{"formula": "Sc3SeBr7", "sg": "P3m1", "xc": "r2SCAN+rVV10", "mn* parallel to the (001) plane [m_0]": 1.3}
{"formula": "DyPSe3S", "sg": "P-1, No. 2", "case": "substitutional Br on the Se site, site 2i at 0.43 0.26 0.38", "xc": "r2SCAN+rVV10 with HSE06 band edges", "zero-phonon energy for hole capture at a centre of charge 0 [eV]": 1.17, "reorganisation energy λ for hole capture by a centre of charge 0 [eV]": 0.66, "average phonon energy ⟨ħω⟩ for hole trapping at a defect of charge 0 [meV]": 16, "S (Huang–Rhys, lower bound) for h⁺ capture at q = 0": 40.6, "classical nonradiative hole-trapping barrier (defect charge 0 before capture) [eV]": 0.10, "emission peak energy for radiative hole capture in charge state 0 [eV]": 0.51}
{"formula": "In3Ti13", "sg": "Amm2, No. 38", "xc": "DFT-r2SCAN", "bare plasma frequency ωpl [eV]": 1.27, "root-mean-square Fermi velocity [×10⁵ m/s]": 1.29, "product of resistivity and mean free path [×10⁻¹⁶ Ω m²]": 43.9, "smallest principal plasma frequency [eV]": 1.16, "highest plasma frequency ωp in any direction [eV]": 1.35, "ρ0λ along the best axis [×10⁻¹⁶ Ω m²]": 40.6}
{"formula": "Pd16Se7", "sg": "I-43m, No. 217", "xc": "DFT-r2SCAN", "K0 [GPa]": 127}
{"formula": "Ca3Ba2C3P2", "sg": "Pnma, No. 62", "xc": "DFT-r2SCAN", "K0 [GPa]": 47}
{"formula": "MoW3Cu4O16", "sg": "P1, No. 1", "xc": "DFT-r2SCAN", "mn* at 7° to the bc-plane normal [m_0]": 4.5, "conduction-band effective mass at 8° to the b direction [m_0]": 16}
{"formula": "MoSTe", "sg": "P-6m2, No. 187", "xc": "PBEsol+DMFT", "largest persistent d-electron local moment in the paramagnet [μ_B]": 0.035, "maximum short-time (τ = 0) d-shell moment [μ_B]": 1.761, "quasiparticle mass renormalisation": 1.063}
{"formula": "Sn2AuIrLa", "sg": "P4/nmm, No. 129", "xc": "DFT-r2SCAN", "mean Bader charge on lanthanum atoms [e]": 1.63, "mean Bader charge on iridium atoms [e]": -1.54, "mean Bader charge on gold atoms [e]": -0.87, "mean Bader charge on tin atoms [e]": 0.39}
{"formula": "I4/mmm Sr2TiO4(001) on P-4m2 InGaP2(100) [zincblende (110)]", "xc": "r2SCAN+rVV10", "work of separation W_sep [J/m^2]": 0.82, "smallest cross-interface atomic separation [Å]": 2.15, "interface dipole potential [eV]": -2.45}
{"formula": "V2OF5", "sg": "P1, No. 1", "xc": "DFT-HSE06", "calculated direct band gap [eV]": 2.93}
{"formula": "SnPtSc", "sg": "P-62c, No. 190", "case": "(10-10) face, terminated by Sc over Sc and 2 Pt", "xc": "DFT-r2SCAN", "work function φ [eV]": 3.74}
{"formula": "K5NaP2", "sg": "P63/mmc", "xc": "r2SCAN+rVV10", "zz component of the Na electric-field-gradient tensor in its principal axis system [×10²¹ V/m²]": -4.39, "EFG asymmetry (Na)": 0.00, "magnitude of e²qQ/h at the Na site [MHz]": 11.0, "highest pure quadrupole resonance frequency of sodium [MHz]": 5.52, "zz component of the P electric-field-gradient tensor in its principal axis system [×10²¹ V/m²]": 0.94, "EFG asymmetry (P)": 0.00}
{"formula": "Au2LaSr", "sg": "P4/mmm, No. 123", "xc": "DFT-r2SCAN", "minimum lanthanum–gold bond distance d_min [Å]": 3.19, "minimum strontium–gold bond distance d_min [Å]": 3.41}
{"formula": "C3H11NO7P2Zn", "sg": "P-1", "xc": "r2SCAN+rVV10", "Pugh's ratio B/G": 2.23, "compressional wave velocity [km/s]": 4.69, "shear-wave speed cs [km/s]": 2.48, "mean acoustic wave velocity [km/s]": 2.78, "Debye temperature θD [K]": 399, "κ_min [W/mK]": 1.3}
{"formula": "Ag3Na2KP2", "sg": "R-3m, No. 166", "xc": "DFT-r2SCAN", "minimum silver–phosphorus bond distance d_min [Å]": 2.46, "minimum sodium–phosphorus bond distance d_min [Å]": 2.93, "minimum potassium–sodium bond distance d_min [Å]": 3.58}
{"formula": "Y3Sc2In2N7", "sg": "R-3m", "xc": "DFT-PBEsol", "remark": "doubtful", "average high-frequency dielectric constant": 9.951, "orientation-averaged phonon thermal conductivity at 300 K [W/mK]": 8.101, "basal-plane (⊥ c) lattice thermal conductivity at T = 300 K [W/mK]": 9.088, "lattice thermal conductivity in the c direction at 300 K [W/mK]": 6.128, "lattice thermal conductivity (κxx + κyy + κzz)/3 at 300 K with one isotope per element [W/mK]": 8.105, "n∞ (orientational average)": 3.155}
{"formula": "CuPd2Ta", "sg": "I4/mmm, No. 139", "xc": "DFT-r2SCAN", "intensity reflection coefficient at 450 nm [%]": 52, "intensity reflection coefficient at 550 nm [%]": 53, "intensity reflection coefficient at 633 nm [%]": 50, "intensity reflection coefficient at 650 nm [%]": 50}
{"formula": "Sr2NBr", "sg": "R-3m, No. 166", "xc": "DFT-r2SCAN", "max. phonon frequency [1/cm]": 439, "maximum ωLO(Γ) [1/cm]": 439, "average phonon frequency [1/cm]": 166, "Debye temperature θD from the average phonon frequency [K]": 319, "width of the largest phonon bandgap [1/cm]": 36, "zero-point energy [meV atom⁻¹]": 30.9}
{"formula": "NbCa6O8", "sg": "Fm-3m, No. 225", "case": "(1 1 1) face, terminated by half a layer of Ca over O, from the bulk band edges", "xc": "DFT-r2SCAN", "surface electron affinity [eV]": 2.76}
{"formula": "Nb3SiC", "sg": "Cmcm, No. 63", "case": "(1 3 0) face", "xc": "DFT-r2SCAN", "remark": "on (130), with the saddle 0.09 eV below the gas", "energy barrier for dissociating gaseous NH3 on the surface (r²SCAN) [eV]": 0.00}
{"formula": "AlMgKSb2", "sg": "C2/m, No. 12", "xc": "r2SCAN+rVV10", "zz component of the K electric-field-gradient tensor in its principal axis system [×10²¹ V/m²]": -0.60, "EFG asymmetry (K)": 0.67, "magnitude of e²qQ/h at the K site [MHz]": 0.870, "highest pure quadrupole resonance frequency of potassium [MHz]": 0.467, "zz component of the Mg electric-field-gradient tensor in its principal axis system [×10²¹ V/m²]": -0.70, "EFG asymmetry (Mg)": 0.64}
{"formula": "AlCaSr", "sg": "C2/m, No. 12", "xc": "DFT-r2SCAN", "atomisation energy per atom [eV atom⁻¹]": 2.65, "ρ_calc [g/cc]": 2.24}
{"formula": "VWS2Te2", "sg": "P3m1", "xc": "rVV10", "near-Fermi-level density of states (DOS, window half-width ≈ 0.2 eV) [states/eV per atom]": 0.337, "spin polarization around the Fermi energy [%]": -70.54, "G_VRH [GPa]": 22.92, "E_Hill [GPa]": 58.90, "elastic tensor component C11 [GPa]": 144.6, "elastic tensor component C12 [GPa]": 36.72}
{"formula": "PuGaF6", "sg": "Fm-3m, No. 225", "xc": "r2SCAN+U", "mean Bader basin volume V_Bader of Ga [Å^3]": 6.4, "mean Bader basin volume V_Bader of Pu [Å^3]": 19.6, "mean Bader basin volume V_Bader of F [Å^3]": 16.7}